First-principles data

trigonal SiBCP (P3m1), (11-20) slab
functional: r2SCAN
VBM depth below vacuum: 5.0 eV

trigonal CsScCdCl6 (P312), (11-20) slab, 10.0 Å thick film
functional: HSE06
VBM depth below vacuum: 8.3 eV

monoclinic C14H14Cl2N4Zn (P2_1), (10-1) slab, outermost layer H, subsurface H, from the bulk band edges
functional: HSE06
VBM depth below vacuum: 6.8 eV

monoclinic BaLaBS4 (P2_1/m), (001) slab, outermost layer Ba, subsurface S, from the bulk band edges
functional: HSE06
VBM depth below vacuum: 4.0 eV

monoclinic C10H18N2O7 (Pc), (010) slab, outermost layer half a layer of H, subsurface HO (out of CHO), H (out of CH), CH, CH (out of CH2), C (out of CH3), H, O, C (out of CON), ON (out of CON), 3 H (out of CH3), H (out of CH2), C (out of CH), C (out of CHO), H, half a layer of H and H, from the bulk band edges
functional: r2SCAN+rVV10
VBM depth below vacuum: 6.7 eV

Fe2Se3S (Pm), (110) surface, ending in SeS over 2 Fe, from the bulk band edges
functional: HSE06
VBM depth below vacuum: 5.4 eV

orthorhombic Ba4B2ON4 (Cmce), (310) slab, outermost layer N, subsurface Ba, from the bulk band edges
functional: HSE06
VBM depth below vacuum: 3.0 eV

tetragonal CaSiP2 (P4_12_12), (102) slab, outermost layer P, subsurface 3 Ca (out of Ca3Si), CaSi (out of Ca3Si) and P, from the bulk band edges
functional: r2SCAN
VBM depth below vacuum: 4.7 eV